Simulation summary

r²SCAN+rVV10 predicts that NaCeSe2 in R-3m has a volume of 27.4 Å³/atom. r²SCAN+rVV10 gives CoB(110) [Pnma]/YScO3(001) [Pnma] a shortest distance across of 1.42 Å and an interface dipole of 1.90 eV.